Within HSE06, the (310) surface of Ca3AsBr3 in Pm-3m (ending in CaAs (out of CaAsBr) over half a plane of Ca2Br2, CaAs (out of CaAsBr) and Ca2Br2, from the bulk band edges) is found to have a CBM depth below vacuum of 2.5 eV.
A Ti-site vacancy in Sr2TiO3F2 in P4/nmm was studied in r2SCAN with HSE06 band edges, where its ZPL for capture of a valence-band hole (initial charge state -3) equals 2.13 eV and its relaxation energy for hole capture in charge state -3 equals 2.42 eV.
Ga2PAs in P3m1 was studied in GFN1-xTB (tight binding) (remark: without LO-TO splitting), where its highest phonon wavenumber at q = 0 (without LO–TO splitting) equals 333 1/cm.
Within r2SCAN, the Ta3Au–Ge(111) interface is found to have an interfacial energy per unit area (γ_int) of 0.73 J/m2.
Within r2SCAN+D3(BJ), Li2SnBr6 in P-31m is found to have a calculated electronic band gap of 2.3 eV.
A F atom occupying an O lattice site in KNaLaNbO5 in P4/nmm (crystallographic position 8j, x/a = 0.02, y/b = 0.02, z/c = 0.68) was studied in r2SCAN with HSE06 band edges (remark: further charges may be stable), where its ZPL for capture of a valence-band hole (initial charge state 0) equals 3.80 eV, its relaxation energy for hole capture in charge state 0 equals 1.29 eV, its average phonon energy for hole capture in charge state 0 equals 69 meV, its lower limit on the Huang–Rhys factor for hole capture by a center of charge 0 equals 18.8 and its luminescence band maximum for radiative capture of a hole by the defect with charge 0 equals 2.51 eV.
In2AlCrO6 (indium aluminum chromium oxide) in R3 was studied in r2SCAN+U, where its average In Bader charge equals 1.96 e, its average Al Bader charge equals 2.59 e, its average Cr Bader charge equals 1.88 e and its average O Bader charge equals -1.40 e.
the Lu-Au-In compound LuAu2In2 in I4/mmm was studied in HSE12, where its calculated electronic band gap equals 0.0 eV.
Within HSE06, with r2SCAN's spin-orbit correction, Cu2ZrSe3 in C2/m is found to have a calculated band gap energy E_g of the photodiode material of 0.96 eV.
Within r2SCAN, Mg2InTaO6 in R3 is found to have an elastic stiffness C11 of 301 GPa, an elastic stiffness C12 of 126 GPa, an elastic stiffness C13 of 100 GPa, an elastic stiffness C33 of 273 GPa, an elastic stiffness C44 of 82.8 GPa and an elastic stiffness C14 of 10.1 GPa.
Within r2SCAN with HSE06 band edges, a S atom occupying an O lattice site in β-lithium orthophosphate (4b position, fractional coordinates 0.21, 0.69, 0.4, optimal growth conditions for forming the defect) is found to have a formation energy (charge +2, Fermi level at VBM) of -0.43 eV, a formation energy (charge +1, Fermi level at VBM) of -0.40 eV, a formation energy (charge 0, Fermi level at VBM) of 0.99 eV, a formation energy (charge -1, Fermi level at VBM) of 9.03 eV and a formation energy (charge -2, Fermi level at VBM) of 16.34 eV.
Within r2SCAN+rVV10, rhombohedral Bi2Se3(0001)/high-temperature BaGeO3(001) is found to have a work of separation of 0.278 J/m2, a closest atomic contact across the interface of 2.95 Å and a dipole potential step across the interface of 0.398 eV.